Computed values

At the r2SCAN meta-GGA level, YAlSi [Cmcm] shows a total spin moment per formula unit of 0.00 μB.
According to r2SCAN meta-GGA, BeNiYbSi₂ [No. 119] has a total spin moment per formula unit of 0.00 μB.
At the r2SCAN meta-GGA level, Cd₅TiK [No. 1] shows a total spin moment per formula unit of 0.00 μB.
At the DFT (PBEsol) level, Co₂CaP₂ [No. 139] shows a total spin moment per formula unit of 1.07 μB.
According to r²SCAN+U+rVV10, MoAgTl₂Cl₆ [No. 166] has a total spin moment per formula unit of 0.00 μB.
According to r²SCAN+U, Mn₂Mg₁₁O₁₃ [No. 71] has a total spin moment per formula unit of 0.00 μB.
According to PBE+U, RuFe₂Co₃O₈ [No. 8] (remark: another spin order may be lower) has a total spin moment per formula unit of 0.99 μB.
At the DFT (PBE) level, SnF₂ [No. 92] shows a total spin moment per formula unit of 0.00 μB.
At the r2SCAN meta-GGA level, Zr5CuSn3 [P63/mcm] shows a total spin moment per formula unit of 0.00 μB.
At the r2SCAN meta-GGA level, KH₃PO₄Cl [No. 143] shows a total spin moment per formula unit of 0.00 μB.
According to r²SCAN+rVV10, TlI3 [R-3m] has a total spin moment per formula unit of 0.00 μB.
According to r²SCAN+rVV10, WO3 [I23] has a total spin moment per formula unit of 0.00 μB.
According to DFT (PBEsol), LiZn4AlSi6S6 [Cmc21] has a total spin moment per formula unit of 0.00 μB.
At the r2SCAN meta-GGA level, AlSrLiF₆ (LiSAF) shows a total spin moment per formula unit of 0.00 μB.
According to r²SCAN+U, Rb2Ba2FeNb3O12 [R3m] has a total spin moment per formula unit of 0.00 μB.
At the r2SCAN meta-GGA level, SnZnF₆ [No. 148] shows a total spin moment per formula unit of 0.00 μB.